{"formula": "amorphous Ge27Se50S23", "xc": "r2SCAN with HSE06's shift", "remark": "a learned potential made the glass; this method failed a lab check: Tauc gap, between like materials", "computed optical band gap (Tauc) [eV]": 2.088}